Computed values

G0W0 from r2SCAN predicts that BaZnBe2O4 [No. 190] has a G₀W₀ conduction-band complexity factor of 1, a smallest principal electron effective mass (G₀W₀) of 0.58 m0, a largest principal electron effective mass (G₀W₀) of 0.86 m0, an assured Nv*K* for electrons from one-shot GW of 1 and an assured DOS mass md* for electrons from G₀W₀ of 0.64 m0.